Simulation summary

DFT-r2SCAN gives CdHgCsF6 (C2/m) a conventional cell volume (36 atoms) of 669.6 Å³. r²SCAN+rVV10 gives TlErIn2Br6 (R3) a conventional cell volume (hexagonal axes) of 1040 Å³ and a number of formula units Z of 3. rVV10 gives ThCu2Br6 (P-31m) a conventional cell volume (9 atoms) of 253.3 Å³. DFT (LDA) predicts that NbK2Cl6 (P-3m1) has a conventional cell volume of 210.8 Å³ and a number of formula units Z of 1.